Calculated properties

Rh2SbSr5 (space group I4/mcm)
functional: r²SCAN
energy above hull: 0.0 meV/atom
cohesive energy: 3.35 eV/atom
states at Fermi level: 0.42 per eV per atom
unenhanced Sommerfeld coefficient: 7.92 mJ/(mol K²)
density: 5.01 g/cm³
formation energy with spin-orbit coupling: -0.549 eV/atom

Cu2PtZn4 (space group I4/mmm)
functional: r²SCAN
energy above hull: 67 meV/atom
cohesive energy: 2.99 eV/atom
states at Fermi level: 0.25 per eV per atom
unenhanced Sommerfeld coefficient: 4.13 mJ/(mol K²)
density: 9.54 g/cm³
formation energy with spin-orbit coupling: -0.216 eV/atom